Calculated properties

r2SCAN+SOC gives electrons as charge carriers in svyatoslavite (CAS2) a Seebeck coefficient at 900 K (doping 1e+18 per cm³) of -550 μV/K, a Seebeck coefficient at 900 K (doping 1e+19 per cm³) of -353 μV/K and a Seebeck coefficient at 900 K (doping 1e+20 per cm³) of -169 μV/K.
r2SCAN+rVV10 predicts that Sr2Sn2Bi in P4/mbm, no. 127 has an elastic constant (C11) of 59.6 GPa, an elastic constant (C12) of 46.5 GPa, an elastic constant (C13) of 20.2 GPa, an elastic constant (C33) of 75.9 GPa, an elastic constant (C44) of 24.3 GPa and an elastic constant (C66) of 24.4 GPa.
r2SCAN+SOC predicts that holes in K2Na4Be2O5 in P42/mnm (remark: The holes are so heavy that they may hop rather than move in bands, which the calculation assumes) has a Seebeck coefficient at 600 K (doping 1e+18 per cm³) of 817 μV/K, a Seebeck coefficient at 600 K (doping 1e+19 per cm³) of 619 μV/K, a Seebeck coefficient at 600 K (doping 1e+20 per cm³) of 420 μV/K and a Seebeck coefficient at 600 K (doping 1e+21 per cm³) of 216 μV/K.
r2SCAN gives TmNi4Au in F-43m, no. 216 an elastic constant (C11) of 260 GPa, an elastic constant (C12) of 122 GPa and an elastic constant (C44) of 83.2 GPa.
r2SCAN predicts that CuAlTeS in Cc, no. 9 (remark: signs depend on the cell's orientation) has an ions' part of the Pockels coefficient (r53) of 0.40 pm/V, an ions' part of the Pockels coefficient (r42) of -0.56 pm/V, an ions' part of the Pockels coefficient (r51) of 0.56 pm/V and an ions' part of the Pockels coefficient (r31) of -0.20 pm/V.
HSE06 gives C11H9N5O8 in Cc, no. 9 a theoretical least direct gap of 2.53 eV and a theoretical band gap with spin-orbit coupling of 2.52 eV.
vdW-DF-C09 gives La on the Ba site (La_Ba) in BaCaZnSe3 in Cmcm, no. 63 (1 in 6) (remark: doubtful: it includes the strain energy of another functional's geometry) a substitution energy of 1.46 eV.
r2SCAN gives SrNi4BeSi3 in Cmcm, no. 63 a density of 5.55 g/cm³, an energy above competing phases of 18 meV/atom, a cohesive energy of 4.78 eV/atom and a states at Fermi level of 0.54 per eV per atom.
r2SCAN+rVV10 predicts that amorphous 80ZrO2·14.7HfO2·5.3Ta2O5 (remark: a learned potential made the glass; this method failed its lab check; its conductivities tend to be low) has a Allen-Feldman thermal conductivity at 300 K of 0.971 W/(m K) and a thermal diffusivity at 300 K of 0.385 mm²/s.
r2SCAN+rVV10 gives amorphous 46.8SnO2-31.9ZnO-14.9SiO2-6.4In2O3 (mol%) (remark: a learned potential made the glass; this method failed its lab check; its conductivities tend to be low) a Allen-Feldman thermal conductivity (600 K) of 0.831 W/(m K).
r2SCAN gives Sr2CdIrO6 in P21/c, no. 14 a net magnetic moment of 0.00 μB per atom.
r2SCAN gives NbRu3 in I4/mmm a field gradient Vzz (Nb) of -1.51 ×10²¹ V/m², a field gradient's asymmetry (Nb) of 0.00, a quadrupole coupling size (Nb) of 11.7 MHz and a highest NQR line (Nb) of 1.95 MHz.
r2SCAN gives K7LiSi8 in Pa-3 an energy above hull of 0.0 meV/atom, a cohesive energy of 2.98 eV/atom and a density of 1.72 g/cm³.
r2SCAN+SOC gives BaMgZn2Br8 in P-3, no. 147 a r2SCAN gap with the coupling of 4.15 eV.
r2SCAN+U+rVV10 predicts that KCaVBr6 in C2/c, no. 15 has a mean electron effective mass of 11.00 electron masses.
HSE06+BSE gives Rb3RhH6 in Fm-3m, no. 225 (at 1.5 GPa) a refractive index at 589 nm with excitons of 2.010.